## ordered InAs0.5P0.5 (space group No. 115)
perturbation theory (r2SCAN) results
ε∞ used in AMSET: 11.0